Simulation summary

[mBEEF] orthorhombic PdSnSb₂ (space group Cmmm): cell volume (8 atoms) = 191.7 Å³
[r2SCAN] monoclinic InTa₂S₄ (space group Cm): cell volume (Z = 2) = 310.2 Å³
[rev-vdW-DF2] monoclinic YLuCl₆ (space group C2): cell volume (16 atoms) = 459.2 Å³
[MS-PBEl] cubic Ca₂ScBiO₆ (space group Fm3̄m): cell volume (40 atoms) = 561.9 Å³
[r2SCAN] monoclinic InGa₃Bi (space group C2/m): cell volume = 475.4 Å³, number of formula units Z = 4
[PBEsol] tetragonal ZrTaPt (space group P4/nmm): cell volume = 111.5 Å³, number of formula units Z = 2, volume per atom = 18.59 Å³
[r2SCAN] monoclinic Pd₅Se (space group C2/m): cell volume = 184.6 Å³, number of atoms in the cell = 12
[SevenNet-l3i5 (machine-learned potential)] PrSeF (space group P4/nmm): cell volume = 121.4 Å³, number of formula units Z = 2, volume per atom = 20.24 Å³
[AM05] cubic Zn₆SnO₈ (space group Fm3̄m): cell volume = 639.9 Å³, number of formula units Z = 4
[r2SCAN] rhombohedral TaVSi₂ (space group R3̄m): cell volume (hexagonal axes) = 187.6 Å³, number of atoms in the cell = 12
[PET-OMAD-S (machine-learned potential)] trigonal AgCuZn₃ (space group P3m1): cell volume (Z = 1) = 76.58 Å³
[rVV10] Pt2Te2ClF3 (space group P1): cell volume = 165.4 Å³, number of atoms in the cell = 8, volume per atom = 20.67 Å³
[rev-vdW-DF2] monoclinic Cu₃PbO₄ (space group Cm): cell volume = 205.6 Å³, number of formula units Z = 2, volume per atom = 12.85 Å³
[PBE] hexagonal UB₂ (space group P6/mmm): cell volume (3 atoms) = 33.09 Å³
[r²SCAN+rVV10] orthorhombic TaNbO₄F₂ (space group Pnma): cell volume = 472.6 Å³, number of formula units Z = 4
[r2SCAN] tetragonal Ti₂Pt₃Ga (space group P4/mmm): cell volume = 93.00 Å³, number of formula units Z = 1, volume per atom = 15.50 Å³